We ran hybrid DFT (HSE06) on Cs2Au3Tl in Pmma and found that its calculated energy gap including spin-orbit interaction is 0.00 eV.
We ran r2SCAN+rVV10 on K3RbCs4I8 in R-3m, no. 166 and found that its calculated energy gap including spin-orbit interaction is 4.11 eV.